Simulation summary

Compound & Space group & Functional & Remark & Result \\
\hline
langasite-type NbGa$_3$Ba$_3$Si$_2$O$_{14}$ & - & HSE06 & - & unit-cell volume 328.7 Å³; number of atoms in the cell 23 \\
CsSrTlCl6 & P312 & r2SCAN & - & unit cell volume 343.1 Å³; number of formula units Z 1 \\
CuAg3Al9 & I4mm & r2SCAN+rVV10 & - & volume of the unit cell 406.6 Å³; number of formula units Z 2 \\
InGa$_5$N$_6$ (indium gallium nitride) & P3m1 & MACE-MPA-0 (machine-learned potential) & - & volume of the unit cell (Z = 1) 147.9 Å³ \\
TiTaC$_2$ (titanium tantalum carbide) & Imma & PET-OMat-S (machine-learned potential) & - & conventional cell volume 343.9 Å³; number of atoms in the cell 32 \\
Hf2ZrS4Te2 & P3m1 & vdW-DF3-opt1 & - & unit cell volume 217.8 Å³; number of atoms in the cell 9; volume per atom 24.20 Å³ \\
Li$_3$AsTe$_4$ & I$\bar{4}$2m & PBE & - & volume of the unit cell 496.0 Å³; number of atoms in the cell 16 \\
BiVO$_4$ (bismuth vanadium oxide) & Cmmm & PBEsol & - & volume of the unit cell (Z = 2) 152.1 Å³ \\
ReVFeSr$_3$O$_9$ & P3m1 & r2SCAN & - & volume of the unit cell (Z = 1) 178.7 Å³ \\
V$_3$PN & Cmcm & PBEsol & - & volume of the conventional unit cell 215.8 Å³; number of atoms in the cell 20 \\
Zn$_2$Gd$_5$As$_3$O$_5$ & P3m1 & LAK & - & unit cell volume (15 atoms) 271.6 Å³ \\
zincblende GeC & - & LDA & - & unit cell volume (Z = 4) 92.96 Å³ \\
SrLaCu2O5 & P4/mmm & r2SCAN & - & cell volume V (9 atoms) 114.0 Å³ \\
PdZn3 & P-6m2 & WC & - & conventional cell volume 56.93 Å³; number of atoms in the cell 4 \\
ScAgGe$_2$ (scandium silver germanide) & P4/nmm & BEEF-vdW & - & conventional cell volume (8 atoms) 149.7 Å³ \\
HfTi2N2 & Immm & r2SCAN & - & unit cell volume (10 atoms) 123.0 Å³ \\
W-Ru-Ir compound WRu$_2$Ir & Cmcm & HSEsol & - & unit cell volume 219.2 Å³; number of atoms in the cell 16 \\
TaNbN$_2$ (tantalum niobium nitride) & Pmm2 & PET-OMat-S (machine-learned potential) & - & cell volume 44.13 Å³; number of atoms in the cell 4 \\
GaBeAsTe & P3m1 & r2SCAN+rVV10 & - & volume of the conventional unit cell 90.04 Å³; number of atoms in the cell 4; volume per atom 22.51 Å³ \\
IrCo5 & P-62m & HSE06 & doubtful: it relaxed to a cell whose proportions differ from the given one's by over 8% & volume of the conventional unit cell 72.58 Å³; number of atoms in the cell 6 \\
KC$_9$ (potassium carbide) & P$\bar{6}$2m & r2SCAN & - & unit cell volume 515.6 Å³; number of formula units Z 4 \\
Ca2LaInO & P4/mmm & r2SCAN & - & unit cell volume 121.3 Å³; number of formula units Z 1; volume per atom 24.27 Å³ \\
In$_2$AsSb & P$\bar{4}$m2 & PBEsol & - & conventional cell volume 125.5 Å³; number of formula units Z 1 \\
SnGeSe$_2$ & Pmc2$_1$ & rev-vdW-DF2 & - & cell volume V (8 atoms) 203.2 Å³; volume per atom 25.40 Å³ \\
Si$_3$GeO$_8$ & C2 & rigid-ion Morse (force field) & - & conventional cell volume 347.7 Å³; number of atoms in the cell 24 \\
C6H8FNS2 & P41 & r2SCAN+D3(BJ) & - & cell volume 699.0 Å³; number of formula units Z 4 \\
Ti-Ta-Fe compound TiTa$_2$Fe$_3$ & P4/mmm & mBEEF & doubtful & volume of the conventional unit cell (Z = 1) 82.07 Å³; volume per atom 13.68 Å³ \\
Cs$_2$BiGaBr$_6$ (cesium bismuth gallium bromide) & Fm$\bar{3}$m & r2SCAN & - & unit-cell volume 1541 Å³; number of atoms in the cell 40 \\
Nb & Fd-3m & revTPSS & - & unit cell volume (24 atoms) 442.3 Å³; volume per atom 18.43 Å³ \\
Cr-Pt-Ga compound CrPt$_4$Ga$_2$ & Pnma & r2SCAN & - & cell volume V (Z = 4) 414.7 Å³ \\
GeSiO$_4$ & Cmmm & SevenNet-0 (machine-learned potential) & - & unit cell volume 106.4 Å³; number of formula units Z 2; volume per atom 8.866 Å³ \\
SrCuGe (strontium copper germanide) & P6$_3$/mmc & r2SCAN & - & unit-cell volume (Z = 2) 140.3 Å³; volume per atom 23.39 Å³ \\